We ran DFT-r2SCAN on the 119Sn Mössbauer parameters of Sn2Cu4Sc3 (space group P-62m, No. 189) and found that its Sn isomer shift relative to CaSnO3 or SnO2 is 1.79 mm/s, its quadrupole splitting (QS) at the Sn site is 1.11 mm/s, its electric field gradient Vzz at Sn is -13.4 ×10²¹ V/m² and its EFG asymmetry parameter η at the Sn site is 0.00.
We ran DFT-r2SCAN on the 119Sn Mössbauer parameters of SnCaN2 (space group I-42d, No. 122) and found that its Sn isomer shift relative to CaSnO3 or SnO2 is 0.93 mm/s, its quadrupole splitting (QS) at the Sn site is -0.68 mm/s, its electric field gradient Vzz at Sn is 8.17 ×10²¹ V/m² and its EFG asymmetry parameter η at the Sn site is 0.00.
When the 119Sn Mössbauer spectrum of Au14InSn (space group P4/mmm) is calculated with DFT-r2SCAN, the Sn isomer shift relative to CaSnO3 or SnO2 is 2.11 mm/s.
We ran DFT-r2SCAN on the 119Sn Mössbauer parameters of SnY2LaC (space group P4/mmm, No. 123) and found that its Sn isomer shift relative to CaSnO3 or SnO2 is 1.72 mm/s, its quadrupole splitting (QS) at the Sn site is -0.59 mm/s, its electric field gradient Vzz at Sn is 7.13 ×10²¹ V/m² and its EFG asymmetry parameter η at the Sn site is 0.00.
When the 119Sn Mössbauer parameters of Sn2Ni4Sr (space group I4/mcm, No. 140) is calculated with DFT-r2SCAN, the Sn isomer shift relative to CaSnO3 or SnO2 is 1.50 mm/s, the quadrupole splitting (QS) at the Sn site is -0.88 mm/s, the electric field gradient Vzz at Sn is 9.99 ×10²¹ V/m² and the EFG asymmetry parameter η at the Sn site is 0.63.
We ran DFT-r2SCAN on the 119Sn Mössbauer parameters of Sn2PbLi8 (space group R-3m, No. 166) and found that its Sn isomer shift relative to CaSnO3 or SnO2 is 1.95 mm/s, its quadrupole splitting (QS) at the Sn site is -0.55 mm/s, its electric field gradient Vzz at Sn is 6.62 ×10²¹ V/m² and its EFG asymmetry parameter η at the Sn site is 0.00.
We ran DFT-r2SCAN on the 119Sn Mössbauer spectrum of Ca2Pd5Al2Sn (space group P4/mbm) and found that its Sn isomer shift relative to CaSnO3 or SnO2 is 1.74 mm/s, its quadrupole splitting (QS) at the Sn site is -0.64 mm/s, its electric field gradient Vzz at Sn is 7.70 ×10²¹ V/m² and its EFG asymmetry parameter η at the Sn site is 0.00.
We ran r²SCAN+rVV10 on the 119Sn Mössbauer spectrum of RbTl2SnBr5 (space group Cmcm) and found that its Sn isomer shift relative to CaSnO3 or SnO2 is 3.94 mm/s, its quadrupole splitting (QS) at the Sn site is -0.27 mm/s, its electric field gradient Vzz at Sn is 3.14 ×10²¹ V/m² and its EFG asymmetry parameter η at the Sn site is 0.37.
When the 119Sn Mössbauer parameters of SnAuSr2 (space group P4/mmm, No. 123) is calculated with DFT-r2SCAN, the Sn isomer shift relative to CaSnO3 or SnO2 is 2.25 mm/s, the quadrupole splitting (QS) at the Sn site is 1.87 mm/s, the electric field gradient Vzz at Sn is -22.6 ×10²¹ V/m² and the EFG asymmetry parameter η at the Sn site is 0.00.
When the 119Sn Mössbauer parameters of SnAgPd4 (space group C2/m, No. 12) is calculated with DFT-r2SCAN, the Sn isomer shift relative to CaSnO3 or SnO2 is 1.53 mm/s, the quadrupole splitting (QS) at the Sn site is -0.43 mm/s, the electric field gradient Vzz at Sn is 5.24 ×10²¹ V/m² and the EFG asymmetry parameter η at the Sn site is 0.09.
When the 119Sn Mössbauer spectrum of FeSnRuO6 (space group P42nm) is calculated with DFT-r2SCAN, the Sn isomer shift relative to CaSnO3 or SnO2 is 0.15 mm/s, the quadrupole splitting (QS) at the Sn site is -0.38 mm/s, the electric field gradient Vzz at Sn is 4.41 ×10²¹ V/m² and the EFG asymmetry parameter η at the Sn site is 0.53.